Computed values

In3Cu2Ti3 (P-62m) was studied in r²SCAN, where its nearest neighbours (Ti–Cu) equals 2.66 Å and its nearest neighbours (Cu–In) equals 2.77 Å.